DFT results

Y3InO6 in Cmc21; r²SCAN; volume of the unit cell: 550.4 Å³; number of formula units Z: 4
Ti2CSi in P63/mmc; GGA-PBEsol; unit cell volume (8 atoms): 100.9 Å³
BaLuTe2F in P4/mmm; LDA; cell volume V: 143.1 Å³; number of formula units Z: 1
LuMoO4I in C2/m, #12; GGA-PBEsol; volume of the unit cell: 517.7 Å³; number of formula units Z: 4
MnRh2Ga in Fm-3m; MACE-MPA-0 (machine-learned potential); volume of the unit cell: 224.1 Å³; number of atoms in the cell: 16; volume per atom: 14.00 Å³
zinc-blende GaN in F-43m; GFN1-xTB (tight binding); cell volume V (8 atoms): 103.3 Å³; volume per atom: 12.91 Å³
InGa3Se4 in P6_3mc, #186; r²SCAN; cell volume V: 430.2 Å³; number of formula units Z: 2
BaSrS2O8 in R-3; vdW-DF-cx; volume of the conventional unit cell (hexagonal axes): 511.9 Å³; number of atoms in the cell: 36
ordered PbSnS1.5Te0.5 in Cm, #8; vdW-DF2; unit cell volume: 510.9 Å³; number of atoms in the cell: 16
MgTa2O6 in P42/mnm; SevenNet-0 (machine-learned potential); unit cell volume: 211.2 Å³; number of formula units Z: 2; volume per atom: 11.73 Å³
ordered Ga0.5Al0.5As in P3m1, #156; PET-MAD-S 1.6+D3(BJ) (machine-learned potential); volume of the conventional unit cell (4 atoms): 90.17 Å³
B19 MoRh; r²SCAN; volume of the conventional unit cell: 57.92 Å³; number of atoms in the cell: 4; volume per atom: 14.48 Å³
Mg2Cd3AgCu2 in C222; GGA-PBEsol; cell volume V (16 atoms): 271.0 Å³; volume per atom: 16.94 Å³
CoF2 in P-31m, #162; r2SCAN+U; unit cell volume: 103.0 Å³; number of formula units Z: 3; volume per atom: 11.45 Å³
Ba3GeO5 in I4/mcm, #140; MACE-MPA-0 (machine-learned potential); cell volume V: 656.6 Å³; number of atoms in the cell: 36; volume per atom: 18.24 Å³
Gd2(CN2)NI in Cmmm; r²SCAN; unit cell volume (28 atoms): 490.3 Å³; volume per atom: 17.51 Å³
La2YScO6 in Cm, #8; r²SCAN; volume of the unit cell (20 atoms): 292.0 Å³
La2RhPt3Sn4 in P-4m2; BLYP; cell volume V (Z = 1): 245.0 Å³
KRb3Ag2Sb2 in Pm, #6; GGA-PBEsol; volume of the conventional unit cell: 285.5 Å³; number of formula units Z: 1
K2SO4 in Pnma, #62; r2SCAN+rVV10; volume of the unit cell (Z = 4): 417.5 Å³; volume per atom: 14.91 Å³
YAg2In4 in P4/mmm, #123; HSE; unit cell volume: 164.5 Å³; number of formula units Z: 1; volume per atom: 23.50 Å³
Mg2LuAg in F-43m; HSE; volume of the unit cell (Z = 4): 349.5 Å³; volume per atom: 21.84 Å³
ZrS2 in Pa-3; GGA-PBEsol; volume of the conventional unit cell (Z = 4): 246.7 Å³
CdSc2O4 in Fd-3m, #227; SevenNet-0 (machine-learned potential); volume of the conventional unit cell: 752.1 Å³; number of formula units Z: 8
C15H10BrFO2S in P-1; r2SCAN+rVV10; cell volume (Z = 2): 637.2 Å³
Ga13P2 in R-3m, #166; PET-MAD-S 1.6 (machine-learned potential); unit cell volume (hexagonal axes): 1030 Å³; number of atoms in the cell: 45
S in P2_1/c, #14; PET-OMAD-S+D3(BJ) (machine-learned potential); unit-cell volume (36 atoms): 791.6 Å³; volume per atom: 21.99 Å³
GaAl7Sb2As6 in Pm; PET-OMAD-S (machine-learned potential); unit cell volume: 388.9 Å³; number of atoms in the cell: 16
CoCu6 in R-3m, #166; PET-OMat-S (machine-learned potential); cell volume V (hexagonal axes): 244.6 Å³; number of formula units Z: 3
InGa4AlN6 in P3, #143; LDA; cell volume V (12 atoms): 141.4 Å³
ScHfAu4 in C2/m; GGA-PBEsol; unit cell volume (Z = 2): 214.6 Å³
LuNbMo4 in F-43m, #216; PET-OMat-S (machine-learned potential); volume of the unit cell: 435.6 Å³; number of formula units Z: 4; volume per atom: 18.15 Å³